{"compound": "Na3LiCl4", "space_group": "Pm-3m", "method": "PBE+D3(BJ)", "conventional cell volume [Å³]": 163.1, "number of atoms in the cell": 8}
{"compound": "alpha-silicon nitride", "method": "PET-OMat-S (machine-learned potential)", "unit-cell volume [Å³]": 298.7, "number of atoms in the cell": 28}
{"compound": "MnTiTa", "space_group": "Imma, no. 74", "method": "PET-OMat-S (machine-learned potential)", "cell volume (Z = 4) [Å³]": 180.0, "volume per atom [Å³]": 15.00}
{"compound": "AlY2La3O9", "space_group": "P3m1, no. 156", "method": "PBEsol", "volume of the conventional unit cell [Å³]": 209.0, "number of formula units Z": 1, "volume per atom [Å³]": 13.94}
{"compound": "Ti2VIn", "space_group": "Fm-3m", "method": "r2SCAN", "unit-cell volume (16 atoms) [Å³]": 280.2, "volume per atom [Å³]": 17.51}
{"compound": "Al2InSc2N5", "space_group": "Imm2, no. 44", "method": "PBEsol", "unit cell volume [Å³]": 207.1, "number of formula units Z": 2, "volume per atom [Å³]": 10.35}
{"compound": "Mo2SnS6", "space_group": "P-3m1", "method": "rVV10", "unit-cell volume (Z = 1) [Å³]": 180.7}
{"compound": "Ra2SrReO6", "space_group": "R-3", "method": "r2SCAN", "volume of the unit cell (hexagonal axes) [Å³]": 487.2, "number of atoms in the cell": 30}
{"compound": "InAgAuY", "space_group": "F-43m, no. 216", "method": "PET-OMAD-S (machine-learned potential)", "volume of the unit cell (Z = 4) [Å³]": 324.8}
{"compound": "Nb4GaAl", "space_group": "P4/mcc", "method": "r2SCAN", "cell volume V (12 atoms) [Å³]": 206.5}
{"compound": "Fe3CrO6", "space_group": "C2/m", "method": "r2SCAN+U", "cell volume (40 atoms) [Å³]": 437.6, "volume per atom [Å³]": 10.94}
{"compound": "W2Mn3Cl12", "space_group": "Cm, no. 8", "method": "r2SCAN+U+rVV10", "volume of the unit cell [Å³]": 847.6, "number of formula units Z": 2}
{"compound": "Al2AgNa3B2S8", "space_group": "C2, no. 5", "method": "r2SCAN", "unit cell volume (32 atoms) [Å³]": 612.7}
{"compound": "Al4Pd5Lu", "space_group": "P4/mmm, no. 123", "method": "HSE03", "conventional cell volume [Å³]": 153.4, "number of formula units Z": 1}
{"compound": "LaCaSr2Se4", "space_group": "P2/m, no. 10", "method": "r2SCAN+rVV10", "volume of the conventional unit cell (Z = 1) [Å³]": 228.1, "volume per atom [Å³]": 28.51}
{"compound": "In4TeSe2S", "space_group": "P3m1, no. 156", "method": "PBE+D3(BJ)", "unit cell volume [Å³]": 477.6, "number of atoms in the cell": 16}